β-MgSO₄ by r2SCAN shifted to the HSE06 gap => refractive index for 589 nm light polarised parallel to the a-axis 1.59, refractive index for 589 nm light polarised parallel to the b-axis 1.61, index of refraction for c-polarized light (589 nm) 1.60; vs expt.: MgSO4 (orthorhombic): refractive index 1.56 (at 589 nm, 298 K); MgSO4 (rhombic): refractive index 1.56 (at 589 nm)
CsSmTe₂ [#166] by r2SCAN+rVV10 shifted to the HSE06 gap => refractive index at 589 nm (E ⊥ c) 2.86, index of refraction for c-polarized light (589 nm) 2.62
Ta₃SBr₄Cl₃ [#156] by r2SCAN+rVV10 shifted to the HSE06 gap => refractive index at 589 nm (E ⊥ c) 2.12, index of refraction for c-polarized light (589 nm) 2.43
Ca4Ti3SnSi4O20 [P-1] by r2SCAN shifted to the HSE06 gap => index of refraction at 40° to the b-axis for a wavelength of 589 nm 1.86, real part of the refractive index at 589 nm with the electric field 17° off the a axis 1.89, n(589 nm) at 26° from c 2.00
CaMg₅(CO₃)(PO₄)₃(OH) [#2] by r2SCAN+rVV10 shifted to the HSE06 gap => index of refraction at 26° to the b-axis for a wavelength of 589 nm 1.60, n(589 nm) at 23° from c 1.63, real part of the refractive index at 589 nm with the electric field 34° off the a axis 1.64
C₁₆H₁₈Cl₂N₂O₁₀Pd [#2] by r2SCAN+rVV10 shifted to the HSE06 gap => index of refraction at 41° to the b-axis for a wavelength of 589 nm 1.60, real part of the refractive index at 589 nm with the electric field 45° off the a axis 1.82, n(589 nm) at 40° from c 1.87
TlPbI3 [Cmcm] by r2SCAN shifted to the HSE06 gap + SOC => refractive index for 589 nm light polarised parallel to the a-axis 3.14, refractive index for 589 nm light polarised parallel to the b-axis 2.96, index of refraction for c-polarized light (589 nm) 3.02
TlMnIn₂O₆ [#1] by r2SCAN+U shifted to the HSE06 gap => real part of the refractive index at 589 nm with the electric field 43° off the a axis 2.34, index of refraction at 59° to the b-axis for a wavelength of 589 nm 2.36, n(589 nm) at 27° from c 2.47
K2PdBr4 [P4/mmm] by r2SCAN+rVV10 shifted to the HSE06 gap => refractive index at 589 nm (E ⊥ c) 2.00, index of refraction for c-polarized light (589 nm) 1.67
CsLiCeCl₆ [#163] by r2SCAN+rVV10 shifted to the HSE06 gap => refractive index at 589 nm (E ⊥ c) 1.77, index of refraction for c-polarized light (589 nm) 1.74
Co₂P₅O₁₆ [#13] by r2SCAN+U shifted to the HSE06 gap => n(589 nm) at 24° from c 0.57, refractive index for 589 nm light polarised parallel to the b-axis 1.51, real part of the refractive index at 589 nm with the electric field 25° off the a axis 1.81
TiVO₄ [#109] by r2SCAN+U shifted to the HSE06 gap => refractive index at 589 nm (E ⊥ c) 2.72, index of refraction for c-polarized light (589 nm) 2.69